Computed values

La4AsTeSe2 [P2/m] was studied in r2SCAN+rVV10, where its reflectance dip wavelength equals 660 nm and its dip reflectance equals 10 %.
Y2AuAl8 [P4/mmm] was studied in r2SCAN meta-GGA, where its reflectance dip wavelength equals 620 nm and its dip reflectance equals 53 %.